Computed values

- Sr2CoAuP2 (space group P-6m2): HISS (remark: doubtful) conventional cell volume (Z = 1) 134.6 Å³
- LaNi2In (space group Pmma): r2SCAN volume of the unit cell (8 atoms) 154.6 Å³